First-principles data

With r²SCAN, we obtain for tetragonal BeCaO2 in I-42d, tetragonal (+0.5% biaxial strain parallel to (001)) a median energy of the optical transitions of 10.12 eV, an energy relative to the unstrained cell of 0.383 meV/atom and a mean in-plane stress, positive in tension of 1.285 GPa.

With PBEsol, we obtain for rhombohedral MgPb3S3Se in R3m, rhombohedral (+1.5% biaxial strain parallel to (0001)) a median energy of the optical transitions of 3.099 eV, an energy relative to the unstrained cell of 2.822 meV/atom and a mean in-plane stress, positive in tension of 1.262 GPa.